First-principles data

Task: estimate the r2SCAN+rVV10 result for V(SO4)2Cl [C2/m].
Answer: electron effective mass along b 1.6 mₑ and electron effective mass along a 2.5 mₑ

Q: What does MACE-MPA-0 (machine-learned potential) give for Al6CoGe2 [P-62c, #190] (remark: doubtful: a label or description may not fit the structure that was computed)?
A: The energy relative to the P-62m ordering with 50% unlike pairs is 149.6 meV atom⁻¹.

Task: estimate the DFT (r2SCAN) result for Al9Ni3Sr2 [C2/c, #15].
Answer: resistivity–mean free path product along the worst axis 64.9 ×10⁻¹⁶ Ω m²

Q: What does DFT (r2SCAN) give for Zn11Sr3 [Immm, #71]?
A: The Bader partial charge averaged over Sr sites is 1.31 e and the Bader partial charge averaged over Zn sites is -0.36 e.

Q: What does r2SCAN with HSE06 band edges give for a Mg_{Al} center in Al7GaN8 [Cm, #8] (2a site at (0.09, 0, 0.67)) (remark: further charges may be stable)?
A: The luminescence band width at room temperature for capture of an electron by the defect with charge 0 is 0.53 eV.

Task: estimate the r2SCAN+rVV10 result for BiBr3 [C2/m, #12].
Answer: Bader partial charge averaged over Bi sites 1.51 e and Bader partial charge averaged over Br sites -0.50 e

Q: What does DFT (r2SCAN) give for SnPtSi [R-3m, #166]?
A: The resistivity ρ at 300 K is 16.0 μΩ·cm.

Task: estimate the PET-OMat-S (machine-learned potential) result for a neutral V_{La} center in Al4Y5La [P4/mmm, #123] (40-site supercell, all Δμ = 0 relative to the elemental phases).
Answer: formation enthalpy 1.53 eV

Task: estimate the DFT (r2SCAN) result for GaFe7 [I4/mmm, #139].
Answer: E_f -0.06 eV per atom

Task: estimate the r2SCAN+U result for GaInMn2O6 [R3, #146].
Answer: effective mass of electrons 1.40 mₑ

Task: estimate the DFT (r2SCAN) result for ScZr2Zn [P4mm].
Answer: volumetric mass density 5.73 g cm⁻³

Q: What does DFT (r2SCAN) give for AlKP4O12 [C2/m, #12] (at 600 kelvin)?
A: The CV per unit volume is 2.46 MJ/(m³ K).

Task: estimate the hybrid DFT (HSE06) result for V3SnS6 [P6_322, #182].
Answer: computed energy gap 0.46 eV

Task: estimate the DD-r2SCANH result for Ba2NF [R-3m, #166].
Answer: computed minimum direct band gap 2.468 eV

Q: What does DFT (r2SCAN) give for Li7SbO6 [R3, #146]?
A: The static k value is 9.1.

Task: estimate the DFT (r2SCAN) result for Ti2CSi [P6_3/mmc, #194].
Answer: lowest optical-branch frequency at the BZ center (negative for an imaginary mode) 121.2 cm^-1

Q: What does r2SCAN+rVV10 give for SnGeSTe [Pm, #6] (-3% strain applied along the [010] axis)?
A: The effective mass of electrons is 0.30 mₑ.

Task: estimate the DFT (r2SCAN) result for Zr2FeZn [P4/mmm].
Answer: real relative permittivity (n² − k²) at 633 nm 5.0 and absorptive part ε2 of the complex permittivity for 633 nm light 18

Task: estimate the r2SCAN+rVV10 result for C30H20Cd3N14S12 [P-1].
Answer: B0 14 GPa

Q: What does HSE06 with spin–orbit coupling give for holes in Al2BiSb [I-42d]?
A: The Seebeck coefficient at room temperature and a carrier concentration of 1e+18 cm⁻³ is 411 μV K⁻¹, the Seebeck coefficient at room temperature and a carrier concentration of 1e+19 cm⁻³ is 221 μV K⁻¹ and the Seebeck coefficient at room temperature and a carrier concentration of 1e+20 cm⁻³ is 74 μV K⁻¹.

Task: estimate the DFT (r2SCAN) result for VPd2Pt8 [C2/m].
Answer: orbital-resolved DOS at EF for V 3d (eV⁻¹ per V atom) 1.23, orbital-resolved DOS at EF for Pd 4d (eV⁻¹ per Pd atom) 1.00 and orbital-resolved DOS at EF for Pt 5d (eV⁻¹ per Pt atom) 1.11

Q: What does MACE-MPA-0 (machine-learned potential) give for a Mo_{Nb} center in FeNb4P [P4/mcc, #124] (1-in-16 replacement)?
A: The ΔE_sub is 0.29 eV.

Task: estimate the mBEEF result for Sn2Ta5Hf [P-4m2, #115].
Answer: near-Fermi-level density of states (DOS, window half-width ≈ 0.4 eV) 1.065 states/eV per atom and alloy formation enthalpy from the Pm-3n parent compounds Hf3Sn and Ta3Sn 31.29 meV atom⁻¹

Task: estimate the r2SCAN+rVV10 result for Pd2TeSe6 [P-31m].
Answer: B0 64 GPa

Task: estimate the DFT (r2SCAN) result for Mg3Ni7B2 [R-3m].
Answer: orbital-resolved DOS at EF for Ni 3d (eV⁻¹ per Ni atom) 0.53 and orbital-resolved DOS at EF for B 2p (eV⁻¹ per B atom) 0.22

Q: What does PBEsol+DMFT give for Fe3LaGe2 [P6_3/mmc, #194]?
A: The largest long-lived d-shell local moment in the paramagnetic state is 2.511 μB and the largest instantaneous d-shell magnetic moment is 2.731 μB.

Q: What does DFT (r2SCAN) give for RhPd2O4 [C2/m, #12]?
A: The local magnetic moment on Rh is 0.38 μB.

Task: estimate the r2SCAN+rVV10 result for C13H14Cl2N2Pb [P21/m].
Answer: effective mass of electrons 2.10 mₑ

Task: estimate the DFT (r2SCAN) result for Ni5Ga2Ge [I4/mmm].
Answer: interband contribution to ε2 at 3 eV 8.0 and interband contribution to ε2 at 5 eV 12

Q: What does r2SCAN with HSE06 band edges give for a Hf_{Tb} center in TbPO4 [I4_1/amd, #141]?
A: The ZPL energy for hole capture by the 0 charge state is 5.91 eV, the dFC (hole capture, initial charge state 0) is 0.89 eV, the average phonon energy ⟨ħω⟩ for hole trapping at a defect of charge 0 is 94 meV, the Huang–Rhys factor (lower bound) for hole capture in the 0 charge state is 9.5 and the free-to-bound emission peak (radiative hole capture, initial q = 0) is 5.02 eV.

Q: What does DFT (r2SCAN) give for W3Y2Si4 [P2_1/c, #14]?
A: The occupation n_4d per Y atom is 2.4, the Y 4d-band center vs. EF (occupied states) is -3.15 eV, the occupation n_5d per W atom is 5.2, the W 5d-band center vs. EF (occupied states) is -2.87 eV, the occupation n_3p per Si atom is 2.8 and the Si 3p-band center vs. EF (occupied states) is -3.93 eV.

Task: estimate the hybrid DFT (HSE06) result for RbGaCr2O8 [C2/m].
Answer: computed energy gap 3.76 eV